Q: What does revPBE give for Eu3Sb4S9 in Pnma (remark: it relaxed far from the starting structure)?
A: The calculated E_gap is 0.00 eV.

Q: What does r2SCAN+rVV10 give for orthorhombic BiKLi2 in Pmmn?
A: The V/N is 28.5 Å³ per atom.

Q: What does DFT (r2SCAN) give for orthorhombic Ge2Sn2Y5 in Cmce?
A: The shear modulus G is 29.3 GPa, the tensile modulus is 76.3 GPa, the Poisson's ratio ν is 0.30, the volumetric mass density is 5.73 g/cm³ and the incompressibility K is 63.1 GPa.

Q: What does DFT (LDA) give for α-Cl6W?
A: The hole eff. mass (directional harmonic avg.) is 4.300 mₑ.

Q: What does DFT (r2SCAN) give for Ti3RuRh2 in P4/mmm?
A: The ε″ (interband, 3 eV) is 26 and the ε″ (interband, 5 eV) is 14.

Task: estimate the r2SCAN+rVV10 result for CaO3Si-walstromite.
Answer: ΔEf -3.31 eV/atom
Experiment gives CaO3Si (P-1) a formation enthalpy of -1633.2 kJ/mol, or -3.3853 eV/atom (wollastonite, 298 K).

Q: What does hybrid DFT (HSE06) give for orthorhombic I2S2SmY in Pmm2 (remark: 4f levels left out)?
A: The calculated direct band gap is 3.53 eV, the calculated Eg^SOC is 3.35 eV and the calculated minimum direct band gap with spin-orbit coupling is 3.35 eV.

Task: estimate the r2SCAN+rVV10 with HSE06 band edges result for a film of RbNdSe2 (10-14) on tetragonal PbTiO3 (100) (remark: 4f levels left out).
Answer: VBM of RbNdSe2 relative to PbTiO3 1.50 eV and CBM of RbNdSe2 relative to PbTiO3 1.15 eV

Task: estimate the r2SCAN+rVV10 result for rhombohedral Ga3Te in R-3m.
Answer: V/N 22.0 Å³ per atom

Q: What does DFT (r2SCAN) give for AlB2-type VB2 in P6/mmm?
A: The shear modulus G is 256.3 GPa and the tensile modulus is 597 GPa.
As measured, it has a Young's modulus of 510 GPa.

Q: What does HSE06+SOC give for CB electrons in double perovskite Ba2InO6Ta?
A: The Seebeck coefficient α for a doping density of 1e+18/cm³ at 900 K is -873 μV K⁻¹, the Seebeck coefficient α for a doping density of 1e+19/cm³ at 900 K is -675 μV K⁻¹, the Seebeck coefficient α for a doping density of 1e+20/cm³ at 900 K is -477 μV K⁻¹ and the Seebeck coefficient α for a doping density of 1e+21/cm³ at 900 K is -279 μV K⁻¹.

Task: estimate the rMS-RPBEl result for the neutral Rh_Hf defect in tetragonal CoHfRh2 in P4/mmm (supercell size: 32 atoms, reference: pure elements) (remark: doubtful: it includes the strain energy of another functional's geometry).
Answer: E_form 4.07 eV

Q: What does r2SCAN+U+rVV10 give for orthorhombic Br2Cl4CrCs2 in Fmmm?
A: The absolute value of the nuclear quadrupole coupling constant of chromium is 15.5 MHz, the highest-frequency Cr NQR line is 8.02 MHz, the zz component of the Br electric-field-gradient tensor in its principal axis system is -25.8 ×10²¹ V/m², the asymmetry parameter of the electric field gradient at Br is 0.25, the absolute value of the nuclear quadrupole coupling constant of bromine is 192 MHz and the highest-frequency Br NQR line is 97.1 MHz.

Q: What does r2SCAN+U give for monoclinic CrO9P3 in C2/c?
A: The average Bader charge of Cr is 2.05 e, the average Bader charge of P is 3.92 e and the average Bader charge of O is -1.54 e.

Q: What does hybrid DFT (HSE06) give for Ir2Ni in P-3m1 (+1% uniaxial strain along [11-20])?
A: The calculated E_gap is 0.00 eV.

Task: estimate the PET-OMAD-S (machine-learned potential) result for hexagonal FLaSe in P-6m2.
Answer: lowest zone-centre optic mode frequency (negative when imaginary) 111.5 cm^-1

Q: What does DFT (r2SCAN) give for rhombohedral Ir4Ni in R-3m?
A: The incompressibility is 335 GPa.

Q: What does DFT (r2SCAN) give for trigonal BiIMgO6 in P312 (temperature: 600 K)?
A: The intragrain lattice thermal conductivity along a for a grain size of 100 nm is 2.2 W/(m K), the grain-interior phonon thermal conductivity parallel to b at 100 nm grain size is 2.2 W/(m K) and the c-axis lattice thermal conductivity of a single 100 nm grain is 2.1 W/(m K).

Task: estimate the r2SCAN+rVV10 result for the interface between Au (001) and baddeleyite-structured HfO2 (111) (remark: this method failed a lab check: a work of adhesion's change between two substrates).
Answer: reversible work per unit area to separate the interface into two free surfaces 0.740 J m-2, interfacial work of adhesion (bounded above by 2γ of the metal) 0.744 J m-2 and wetting angle 118 deg

Task: estimate the DFT (r2SCAN) result for Ti 2p core electrons in FeB-type SiTi in Pnma (reference: titanium, in space group 194).
Answer: core-level binding energy referenced to the Fermi level 453.92 eV, core-level ΔEb 0.12 eV, core-level shift excluding final-state screening 0.01 eV and screening contribution to ΔEB 0.10 eV

Q: What does PBE0 give for cubic F6MnZr (under biaxial strain of -1% in the (001) plane) (remark: without LO-TO splitting)?
A: The ω_max(Γ) is 659 cm^-1.

Task: estimate the DFT (r2SCAN) result for cubic Ir7Sc4Sn6 in Im-3m.
Answer: shear modulus G 89.8 GPa, tensile modulus 228 GPa, Poisson's ratio ν 0.27, volumetric mass density 11.9 g/cm³, incompressibility K 166 GPa and universal anisotropy index A^U 0.04

Q: What does r2SCAN+rVV10 give for melt-quenched amorphous HfTaBaOx (Hf:Ta:Ba = 56:34:10) (remark: a learned potential made the glass; this method failed its lab check; its conductivities tend to be low)?
A: The thermal conductivity at 600 K from Allen-Feldman theory is 0.858 W/(m K).

Task: estimate the HSE03 result for the Sn_Al defect in cubic AlCu4Sc in F-43m (site fraction 1/4).
Answer: density of states within about 0.4 eV of the Fermi energy 0.236 states/eV per atom